Simulation summary

| Crystal | Space group | Method | DMFT refractive index n in the long-wavelength limit |
|---|---|---|---|
| Ca2V3O8 | C2/m | r2SCAN+DMFT at 600 K with no U on the anions, paramagnetic, at long wavelengths | 2.52 |